| Formula | Symmetry | System | Method | Harmonic heat capacity at 298 K by PBEsol [J/(mol K)] | measured |
|---|---|---|---|---|---|
| LaPt2Si2 | P4/nmm, tetragonal | - | PBEsol, harmonic, at constant volume | 115.0 | - |
| BaHf2O6Ra | Fm-3m, cubic | - | PBEsol, harmonic, at constant volume | 210 | - |
| SnTeZr | P4/nmm, tetragonal | element: Te | PBEsol, harmonic, at constant volume | 72.0 | - |
| Ir6BeSn5B | P-62m | - | PBEsol, harmonic, at constant volume | 292 | - |
| NaAuF4 | P4/mbm | element: Na | PBEsol, harmonic, at constant volume | 129.0 | - |
| Pt3Rb2Se4 | Fmmm, orthorhombic | element: Rb | PBEsol, harmonic, at constant volume | 216.0 | - |
| GeRuSm | Pnma, orthorhombic | - | PBEsol, harmonic, at constant volume | 71.4 | - |
| rhombohedral barium metatitanate (BaTiO3) | - | - | PBEsol, harmonic, at constant volume | 101.0 | BaTiO3 (tetragonal, P4mm): heat capacity = 102 J/(mol K) |